Simulation summary

HgSe4Zn3 [No. 31] by HSE06 → conventional cell volume 393.9 Å³, number of formula units Z 2
C2NbTa [No. 123] by PW91 → conventional cell volume (4 atoms) 45.16 Å³
NbPS [No. 71] by r2SCAN → conventional cell volume 196.2 Å³, number of formula units Z 4, volume per atom 16.35 Å³
PSc4Se3 [No. 65] by PBEsol → conventional cell volume 309.1 Å³, number of formula units Z 2, volume per atom 19.32 Å³